HfTiO4 (Pc)
functional: LDA
volume of the unit cell: 125.5 Å³
number of atoms in the cell: 12

La2PbSnO6 (R3)
functional: HSE06
unit cell volume (hexagonal axes): 488.9 Å³
number of formula units Z: 3

ZrAgGa (I4mm)
functional: PBEsol
cell volume: 105.7 Å³
number of atoms in the cell: 6

ZnAl2SiN4 (Pm)
functional: PBEsol
volume of the unit cell: 83.39 Å³
number of formula units Z: 1

BaMg6Al2 (P4/mmm)
functional: HSE06
unit cell volume (9 atoms): 227.3 Å³

Ti3HgCd (I4mm)
functional: PBEsol
volume of the unit cell (10 atoms): 177.1 Å³
volume per atom: 17.71 Å³

MoPd2 (I4/mmm)
functional: EAM (force field)
conventional cell volume (6 atoms): 94.85 Å³

Zr4NiP (I422)
functional: r²SCAN
unit cell volume (12 atoms): 221.3 Å³

TiAgF6 (P-1)
functional: HSE06
unit cell volume (Z = 1): 125.8 Å³

MoO2Br2 (Cc)
functional: r²SCAN+rVV10
cell volume V (Z = 4): 447.4 Å³

SnGe4Pb7 (P3m1)
functional: AM05+SOC
unit-cell volume: 330.1 Å³
number of formula units Z: 1

In2Ga3Al3As8 (P3m1)
functional: r²SCAN
conventional cell volume: 386.8 Å³
number of atoms in the cell: 16
volume per atom: 24.18 Å³

CsSe3 (P-1)
functional: r²SCAN
cell volume (16 atoms): 583.7 Å³

KBa3GeCl3 (Pm-3m)
functional: HSEsol
cell volume (Z = 1): 270.1 Å³

In3GaPAs3 (Pmm2)
functional: PBEsol
cell volume (8 atoms): 208.1 Å³
volume per atom: 26.01 Å³

SrTa2O6 (Pbam)
functional: MACE-MPA-0 (machine-learned potential)
unit cell volume (18 atoms): 247.5 Å³
volume per atom: 13.75 Å³